Calculated properties

Crystal  Symmetry  System  Functional  Remark  Result
T-YTaO4  I41/a  substitutional Zr impurity at the Y site  r2SCAN with HSE06 band edges  -  zero-phonon line for hole capture in charge state -3 5.03 eV; lattice reorganization energy λ (h⁺ capture, initial q = -3) 0.86 eV; avg. phonon energy (h⁺ capture at q = -3) 58 meV; Huang–Rhys factor S (lower bound, hole capture, q = -3) 14.9; classical barrier for nonradiative hole capture in charge state -3 5.04 eV; vertical emission energy for radiative hole capture by the -3 state 4.17 eV
MgCN2  P63/mmc  substitutional Sc impurity at the Mg site  r2SCAN with HSE06 band edges  further charges may be stable  zero-phonon line for hole capture in charge state -1 3.74 eV; lattice reorganization energy λ (h⁺ capture, initial q = -1) 1.69 eV; avg. phonon energy (h⁺ capture at q = -1) 88 meV; Huang–Rhys factor S (lower bound, hole capture, q = -1) 19.3; classical barrier for nonradiative hole capture in charge state -1 0.62 eV; vertical emission energy for radiative hole capture by the -1 state 2.05 eV
zinc-blende CdS  F-43m  interstitial W atom  DD-RSH-CAM  further charges may be stable  ZPL energy for electron capture by the +4 charge state 1.52 eV; reorganization energy for electron capture by the q = +4 defect 0.40 eV; mean phonon energy ħω for electron capture at q = +4 28 meV; lower bound on the Huang–Rhys factor S for electron capture in charge state +4 14.1; classical barrier for nonradiative electron capture in the +4 charge state 0.80 eV; peak emission energy Eem for electron capture at charge +4 (if radiative) 1.12 eV
Ba2Mg3F10  C2/m  S on F's site, site 4i at 0.37 0 0.26  r2SCAN with HSE06 band edges  further charges may be stable  ZPL energy for electron capture by the 0 charge state 4.84 eV; reorganization energy for electron capture by the q = 0 defect 1.34 eV; mean phonon energy ħω for electron capture at q = 0 46 meV; lower bound on the Huang–Rhys factor S for electron capture in charge state 0 29.0; peak emission energy Eem for electron capture at charge 0 (if radiative) 3.50 eV
AgMoO2(PO4)  P21/c  substitutional Nb impurity at the Mo site, 4e site (0.38, 0.6, 0.13)  r2SCAN with HSE06 band edges  -  ZPL energy for electron capture by the 0 charge state 2.15 eV; reorganization energy for electron capture by the q = 0 defect 0.83 eV; mean phonon energy ħω for electron capture at q = 0 62 meV; classical barrier for nonradiative electron capture in the 0 charge state 0.52 eV; peak emission energy Eem for electron capture at charge 0 (if radiative) 1.32 eV; PL FWHM (300 K, electron capture, initial charge 0) 0.59 eV
ZnInGaO4  R3m  interstitial Ag atom  r2SCAN with HSE06 band edges  -  ZPL energy for electron capture by the +2 charge state 2.11 eV; reorganization energy for electron capture by the q = +2 defect 0.81 eV; mean phonon energy ħω for electron capture at q = +2 55 meV; lower bound on the Huang–Rhys factor S for electron capture in charge state +2 14.7; classical barrier for nonradiative electron capture in the +2 charge state 0.52 eV; peak emission energy Eem for electron capture at charge +2 (if radiative) 1.30 eV
IrV3O9  C2/c  C on O's site, site 8f at 0.1 0.39 0.91  r2SCAN with HSE06 band edges  further charges may be stable  ZPL energy for electron capture by the +1 charge state 0.84 eV; reorganization energy for electron capture by the q = +1 defect 0.24 eV; peak emission energy Eem for electron capture at charge +1 (if radiative) 0.61 eV
yavapaiite-type BaGe(PO4)2  -  vacant Ba site  r2SCAN with HSE06 band edges  -  ZPL energy for electron capture by the -1 charge state 4.67 eV; reorganization energy for electron capture by the q = -1 defect 1.42 eV; mean phonon energy ħω for electron capture at q = -1 85 meV; classical barrier for nonradiative electron capture in the -1 charge state 1.86 eV; peak emission energy Eem for electron capture at charge -1 (if radiative) 3.25 eV; PL FWHM (300 K, electron capture, initial charge -1) 0.85 eV
Ba2CaWO6  I4/m  substitutional N impurity at the O site, 4e site (0, 0, 0.27)  r2SCAN with HSE06 band edges  -  ZPL energy for electron capture by the 0 charge state 2.54 eV; reorganization energy for electron capture by the q = 0 defect 1.50 eV; mean phonon energy ħω for electron capture at q = 0 48 meV; lower bound on the Huang–Rhys factor S for electron capture in charge state 0 31.2; classical barrier for nonradiative electron capture in the 0 charge state 0.18 eV; peak emission energy Eem for electron capture at charge 0 (if radiative) 1.04 eV
Lu2SiO5  P21/c  N on O's site, site 4e at 0.29 0.06 0.3  r2SCAN with HSE06 band edges  -  ZPL energy for electron capture by the 0 charge state 4.06 eV
hexagonal RbMgF3  P63/mmc  interstitial H atom  r2SCAN with HSE06 band edges  -  zero-phonon line for hole capture in charge state -1 6.35 eV; lattice reorganization energy λ (h⁺ capture, initial q = -1) 2.72 eV; avg. phonon energy (h⁺ capture at q = -1) 40 meV; Huang–Rhys factor S (lower bound, hole capture, q = -1) 68.6; classical barrier for nonradiative hole capture in charge state -1 1.22 eV; vertical emission energy for radiative hole capture by the -1 state 3.64 eV
ordered Ga0.5Al1.5O3  R-3  O self-interstitial  r2SCAN with HSE06 band edges  further charges may be stable  zero-phonon line for hole capture in charge state -2 3.80 eV; lattice reorganization energy λ (h⁺ capture, initial q = -2) 1.83 eV; avg. phonon energy (h⁺ capture at q = -2) 50 meV; Huang–Rhys factor S (lower bound, hole capture, q = -2) 36.6; classical barrier for nonradiative hole capture in charge state -2 0.53 eV; vertical emission energy for radiative hole capture by the -2 state 1.97 eV
FeSi4P4  P1  vacant Fe site  r2SCAN with HSE06 band edges  -  zero-phonon line for hole capture in charge state -1 1.45 eV; lattice reorganization energy λ (h⁺ capture, initial q = -1) 0.17 eV; avg. phonon energy (h⁺ capture at q = -1) 34 meV; Huang–Rhys factor S (lower bound, hole capture, q = -1) 5.0; classical barrier for nonradiative hole capture in charge state -1 2.44 eV; vertical emission energy for radiative hole capture by the -1 state 1.28 eV
YBS3O12  C2/c  substitutional Zr impurity at the Y site  r2SCAN with HSE06 band edges  -  zero-phonon line for hole capture in charge state 0 4.55 eV; lattice reorganization energy λ (h⁺ capture, initial q = 0) 0.97 eV; avg. phonon energy (h⁺ capture at q = 0) 106 meV; Huang–Rhys factor S (lower bound, hole capture, q = 0) 9.1; classical barrier for nonradiative hole capture in charge state 0 3.33 eV; vertical emission energy for radiative hole capture by the 0 state 3.59 eV
baddeleyite-type HfO2  -  interstitial Ta atom  r2SCAN with HSE06 band edges  -  zero-phonon line for hole capture in charge state +3 2.96 eV; lattice reorganization energy λ (h⁺ capture, initial q = +3) 1.04 eV; vertical emission energy for radiative hole capture by the +3 state 1.92 eV; emission FWHM at 300 K for hole capture in charge state +3 0.65 eV
LiAuF4  C2/c  F self-interstitial  r2SCAN with HSE06 band edges  -  zero-phonon line for hole capture in charge state -1 2.34 eV; lattice reorganization energy λ (h⁺ capture, initial q = -1) 1.03 eV; avg. phonon energy (h⁺ capture at q = -1) 20 meV; Huang–Rhys factor S (lower bound, hole capture, q = -1) 52.4; classical barrier for nonradiative hole capture in charge state -1 0.41 eV; vertical emission energy for radiative hole capture by the -1 state 1.31 eV
antifluorite Na2Se  Fm-3m  F on Se's site  r2SCAN+rVV10 with HSE06 band edges  -  zero-phonon line for hole capture in charge state 0 2.51 eV; lattice reorganization energy λ (h⁺ capture, initial q = 0) 0.63 eV; avg. phonon energy (h⁺ capture at q = 0) 23 meV; Huang–Rhys factor S (lower bound, hole capture, q = 0) 27.6; classical barrier for nonradiative hole capture in charge state 0 1.40 eV; vertical emission energy for radiative hole capture by the 0 state 1.88 eV
Zn4P6ON12  I-43m  F on O's site  r2SCAN with HSE06 band edges  -  zero-phonon line for hole capture in charge state -1 3.04 eV; lattice reorganization energy λ (h⁺ capture, initial q = -1) 1.28 eV; avg. phonon energy (h⁺ capture at q = -1) 37 meV; Huang–Rhys factor S (lower bound, hole capture, q = -1) 35.0; classical barrier for nonradiative hole capture in charge state -1 0.60 eV; vertical emission energy for radiative hole capture by the -1 state 1.75 eV
Sr2Sc2(B2O5)(BO3)2  P-1  vacant B site, on the 2i (0.15, 0.84, 0.9) site  r2SCAN with HSE06 band edges  -  ZPL energy for electron capture by the -1 charge state 3.39 eV; classical barrier for nonradiative electron capture in the -1 charge state 0.00 eV
MgSe2O5  Pbcn  substitutional Pm impurity at the Mg site  r2SCAN with HSE06 band edges  further charges may be stable  zero-phonon line for hole capture in charge state -1 2.91 eV; lattice reorganization energy λ (h⁺ capture, initial q = -1) 1.57 eV; avg. phonon energy (h⁺ capture at q = -1) 43 meV; classical barrier for nonradiative hole capture in charge state -1 0.29 eV; vertical emission energy for radiative hole capture by the -1 state 1.34 eV; emission FWHM at 300 K for hole capture in charge state -1 0.74 eV
beta-Mg2P2O7  C2/m  substitutional Cu impurity at the Mg site  r2SCAN with HSE06 band edges  -  zero-phonon line for hole capture in charge state -1 4.08 eV; lattice reorganization energy λ (h⁺ capture, initial q = -1) 1.24 eV; avg. phonon energy (h⁺ capture at q = -1) 77 meV; Huang–Rhys factor S (lower bound, hole capture, q = -1) 16.0; classical barrier for nonradiative hole capture in charge state -1 1.63 eV; vertical emission energy for radiative hole capture by the -1 state 2.84 eV
AgAl3As2Te2  P-4m2  Te on Al's site, site 2f at 0.5 0.5 0.28  r2SCAN+rVV10 with HSE06 band edges  -  ZPL energy for electron capture by the 0 charge state 1.09 eV; reorganization energy for electron capture by the q = 0 defect 0.65 eV; mean phonon energy ħω for electron capture at q = 0 16 meV; classical barrier for nonradiative electron capture in the 0 charge state 0.08 eV; peak emission energy Eem for electron capture at charge 0 (if radiative) 0.44 eV; PL FWHM (300 K, electron capture, initial charge 0) 0.44 eV
CuAu-type In0.5Ga0.5As  -  As self-interstitial  r2SCAN+rVV10 with HSE06 band edges  -  zero-phonon line for hole capture in charge state 0 0.53 eV; lattice reorganization energy λ (h⁺ capture, initial q = 0) 0.55 eV
C2H9BKN  P21/c  substitutional Si impurity at the N site  r2SCAN+rVV10 with HSE06 band edges  -  zero-phonon line for hole capture in charge state -1 3.64 eV
Rb2TbScTe4  P2/m  substitutional Ce impurity at the Tb site  r2SCAN+rVV10 with HSE06 band edges  -  ZPL energy for electron capture by the +1 charge state 1.46 eV; reorganization energy for electron capture by the q = +1 defect 0.34 eV; mean phonon energy ħω for electron capture at q = +1 17 meV; lower bound on the Huang–Rhys factor S for electron capture in charge state +1 20.3; classical barrier for nonradiative electron capture in the +1 charge state 0.92 eV; peak emission energy Eem for electron capture at charge +1 (if radiative) 1.12 eV
Hg3CdS4  Pmn21  S on Cd's site  r2SCAN+rVV10 with HSE06 band edges  further charges may be stable  ZPL energy for electron capture by the +2 charge state 0.56 eV; reorganization energy for electron capture by the q = +2 defect 0.40 eV; mean phonon energy ħω for electron capture at q = +2 22 meV; classical barrier for nonradiative electron capture in the +2 charge state 0.02 eV
chalcopyrite AgGaTe2  -  substitutional Pm impurity at the Ag site  r2SCAN+rVV10 with HSE06 band edges  further charges may be stable  zero-phonon line for hole capture in charge state 0 0.63 eV; avg. phonon energy (h⁺ capture at q = 0) 11 meV
M-LiTa3O8  -  Li-on-Ta antisite defect, Wyckoff position 8f (0.24, 0.09, 0.75)  r2SCAN with HSE06 band edges  -  ZPL energy for electron capture by the +1 charge state 3.22 eV; reorganization energy for electron capture by the q = +1 defect 1.49 eV; mean phonon energy ħω for electron capture at q = +1 76 meV; lower bound on the Huang–Rhys factor S for electron capture in charge state +1 19.6; classical barrier for nonradiative electron capture in the +1 charge state 0.51 eV; peak emission energy Eem for electron capture at charge +1 (if radiative) 1.74 eV
chalcopyrite BeSnP2  -  vacant Sn site  r2SCAN with HSE06 band edges  further charges may be stable  ZPL energy for electron capture by the +1 charge state 1.29 eV; reorganization energy for electron capture by the q = +1 defect 0.33 eV; mean phonon energy ħω for electron capture at q = +1 27 meV; lower bound on the Huang–Rhys factor S for electron capture in charge state +1 12.4; classical barrier for nonradiative electron capture in the +1 charge state 0.68 eV; peak emission energy Eem for electron capture at charge +1 (if radiative) 0.95 eV
La3ZnGaSe7  P63  substitutional F impurity at the Se site, 6c site (0.09, 0.57, 0.73)  r2SCAN+rVV10 with HSE06 band edges  -  ZPL energy for electron capture by the 0 charge state 1.33 eV; reorganization energy for electron capture by the q = 0 defect 0.68 eV; mean phonon energy ħω for electron capture at q = 0 18 meV; lower bound on the Huang–Rhys factor S for electron capture in charge state 0 37.7; classical barrier for nonradiative electron capture in the 0 charge state 0.16 eV; peak emission energy Eem for electron capture at charge 0 (if radiative) 0.65 eV
ordered Mg0.5Cd0.5Te0.25Se0.75  C2  substitutional Li impurity at the Mg site  r2SCAN+rVV10 with HSE06 band edges  further charges may be stable  ZPL energy for electron capture by the 0 charge state 1.70 eV; reorganization energy for electron capture by the q = 0 defect 0.47 eV; mean phonon energy ħω for electron capture at q = 0 22 meV; lower bound on the Huang–Rhys factor S for electron capture in charge state 0 21.2; classical barrier for nonradiative electron capture in the 0 charge state 0.80 eV; peak emission energy Eem for electron capture at charge 0 (if radiative) 1.23 eV
InAlTe3  Cc  substitutional Dy impurity at the In site  r2SCAN+rVV10 with HSE06 band edges  -  zero-phonon line for hole capture in charge state -2 1.12 eV; lattice reorganization energy λ (h⁺ capture, initial q = -2) 0.65 eV; avg. phonon energy (h⁺ capture at q = -2) 7 meV; Huang–Rhys factor S (lower bound, hole capture, q = -2) 87.5; classical barrier for nonradiative hole capture in charge state -2 0.09 eV; vertical emission energy for radiative hole capture by the -2 state 0.47 eV